DFT results

Ag3CuSi2Te6 (P-1) by AMSET without the carriers' screening of phonons (r²SCAN's bands fitted to HSE06's, with spin-orbit coupling) => AMSET-calculated hole mobility μ_h at 300 K 121 cm2/V·s, p-type PF_max (AMSET, 300 K) 4.7 μW/(cm K²), S (AMSET, p = 10¹⁹ cm⁻³, T = 300 K) 210 uV/K, maximum p-type thermoelectric figure of merit at 300 K (assumed κ_L) 0.13, μ_h (AMSET, 300 K, second-best axis) 102 cm2/V·s, intrinsic hole–polar-phonon scattering rate at 300 K 30.7 per ps